Calculations on CaMn₂F₆ in P4₂/mnm with r2SCAN+U yield a formation energy of -3.36 eV per atom.

With r2SCAN meta-GGA, we obtain for Ti₃RhAl₂C in Fd-3m a formation energy of -0.87 eV per atom.

Calculations on karrooite (MgTi2O5) in Cmcm with BEEF-vdW, with its ensemble's spread yield a formation energy of -3.02 eV per atom. When it is measured, the formation enthalpy is -2509.3 kJ/mol (298 K, solution calorimetry).

Calculations on CrB-type YGe with optB86b-vdW yield a formation energy of -0.96 eV per atom.

Calculations on chalcopyrite CdSnAs₂ in I-42d with r2SCAN+D3 yield a formation energy of -0.19 eV per atom. Experimentally, CdSnAs2 (I-42d) has a formation enthalpy of -60.7 kJ/mol.

With r2SCAN meta-GGA, we obtain for Cu2ZnSiS4 in Pmn21 a formation energy of -0.68 eV per atom.

Calculations on Y₄Mg₃In in R-3m with r2SCAN meta-GGA yield a formation energy of -0.27 eV per atom.

With r2SCAN meta-GGA, we obtain for Ba₃Au₄Ga₂ in C2/m a formation energy of -0.71 eV per atom.

Calculations on Hf₂S₃Te in C2/m with MS0 (remark: doubtful: it includes the strain energy of another functional's geometry) yield a formation energy of -1.44 eV per atom.

Calculations on clinopyroxene CaMnGe₂O₆ with r2SCAN+U yield a formation energy of -2.33 eV per atom.

Calculations on Na₆VO₄(O₂)₂ in P2₁/m with r2SCAN meta-GGA yield a formation energy of -1.70 eV per atom.

Calculations on Hf₂ZrAgN in P4/mmm with HSE06 hybrid DFT yield a formation energy of -0.75 eV per atom.

With r2SCAN meta-GGA, we obtain for VCo in I41/amd a formation energy of 0.03 eV per atom.

With r2SCAN+rVV10, we obtain for BaYGaS₄ in P2₁/m a formation energy of -1.90 eV per atom.

With r2SCAN meta-GGA, we obtain for Sn₁₂Ge₅ in Fd-3m a formation energy of 0.07 eV per atom.

Calculations on Tl2Ni2O7 in Fd-3m with r2SCAN meta-GGA yield a formation energy of -0.86 eV per atom.

Calculations on Sc₂S₂BrI in Pmm2 with PET-OMat-S+D3(BJ) (machine-learned potential) yield a formation energy of -1.95 eV per atom.

With r2SCAN meta-GGA, we obtain for TiNb₂C₃ in C2/m a formation energy of -0.78 eV per atom.

Calculations on Cs₂CuF₄ in I4/mmm with r2SCAN meta-GGA yield a formation energy of -2.50 eV per atom.

Calculations on CaHfO3 in P4/mbm with r2SCAN meta-GGA yield a formation energy of -3.58 eV per atom. When CaHfO3 (Pnma) is measured, the formation enthalpy is -433 kcal/mol (298 K).

Calculations on Sc₃MgRu in Pmma with r2SCAN meta-GGA yield a formation energy of -0.27 eV per atom.

Calculations on Ti₄ZrS₁₀ in P-3m1 with rev-vdW-DF2 yield a formation energy of -1.50 eV per atom.

Calculations on Nb₅Ga₂Sn in Fmmm with r2SCAN meta-GGA yield a formation energy of -0.36 eV per atom.

Calculations on C₉H₁₁N₃O₂ in P-1 with r2SCAN+rVV10 yield a formation energy of -0.24 eV per atom.